DFT results

D023 MnPd3 (I4/mmm) was studied in CHGNet 0.3.0 (machine-learned potential), where its volume of the unit cell equals 243.2 Å³, its number of formula units Z equals 4 and its volume per atom equals 15.20 Å³.
Within SevenNet-0 (machine-learned potential), LuPb2AsSe6 (P4/mmm) is found to have a volume of the unit cell of 282.7 Å³, a number of formula units Z of 1 and a volume per atom of 28.27 Å³.
In2GaPAs2 (Pm) was studied in PET-OMat-S (machine-learned potential), where its unit cell volume (12 atoms) equals 318.9 Å³.
B1 NaBr was studied in r²SCAN+rVV10, where its conventional cell volume equals 205.0 Å³, its number of atoms in the cell equals 8 and its volume per atom equals 25.63 Å³.
Within LDA, gamma-CuBr (F4̄3m, cubic) is found to have a unit cell volume (8 atoms) of 170.6 Å³.
Na2H3CO4F (P21/m) was studied in PBEsol, where its cell volume V (Z = 2) equals 216.0 Å³.
Within r²SCAN, Sc₂AlB₂ (Cmmm, orthorhombic) is found to have a unit cell volume (Z = 2) of 134.8 Å³.
Within PBEsol+D3(BJ), Rb2Sn2SbBi (P3m1) is found to have a cell volume V (Z = 1) of 219.0 Å³.
Within PBEsol, bcc Ti is found to have a conventional cell volume (2 atoms) of 33.17 Å³.
Within revPBE+D3, CuSiO3·H2O (R-3) is found to have a unit cell volume (hexagonal axes, 144 atoms) of 1450 Å³.
WSeS (Imm2, orthorhombic) was studied in HSE06+D3, where its unit cell volume (24 atoms) equals 458.6 Å³.
TiAgAu (I4mm) was studied in MACE-MPA-0 (machine-learned potential), where its volume of the unit cell equals 102.9 Å³, its number of atoms in the cell equals 6 and its volume per atom equals 17.15 Å³.
Within r²SCAN+SOC, MgZr2Al (I4/mmm) is found to have a volume of the unit cell (8 atoms) of 163.7 Å³.
PbHfO₃ (I4/m, tetragonal) was studied in PBEsol, where its cell volume V (40 atoms) equals 668.7 Å³.
Within HSE06, HfCoPt2 (P4/mmm) (remark: doubtful) is found to have a cell volume of 61.39 Å³ and a number of formula units Z of 1.
Mn₂PtNi₆ (C2/m, monoclinic) was studied in PET-OMat-S (machine-learned potential), where its unit cell volume equals 201.9 Å³ and its number of atoms in the cell equals 18.
Within HSE06+D3, Rn (P6₃/mmc, hexagonal) is found to have a cell volume V (2 atoms) of 153.6 Å³ and a volume per atom of 76.82 Å³.
Ni₂GaSi₃ (P4₂/mcm, tetragonal) was studied in r²SCAN, where its volume of the conventional unit cell (Z = 2) equals 159.1 Å³.
Ga₂AlPSb₂ (P3m1, trigonal) was studied in PET-OMat-S (machine-learned potential), where its volume of the unit cell (Z = 1) equals 162.2 Å³.
Within r²SCAN+rVV10, NaSrSb (F4̄3m, cubic) is found to have a unit cell volume (Z = 4) of 439.1 Å³.
Within PET-OMAD-S (machine-learned potential), LuBiO3 (R-3) is found to have a volume of the conventional unit cell (hexagonal axes, 30 atoms) of 445.1 Å³.
Within optB86b-vdW, 2H-WTe2 (P63/mmc) is found to have a unit cell volume (6 atoms) of 152.3 Å³.
AsSbO₄ (Pnna, orthorhombic) was studied in SevenNet-0 (machine-learned potential), where its unit cell volume equals 315.5 Å³, its number of formula units Z equals 4 and its volume per atom equals 13.15 Å³.
Within HSE06, WCr5 (P-1) is found to have a unit cell volume (Z = 1) of 72.02 Å³.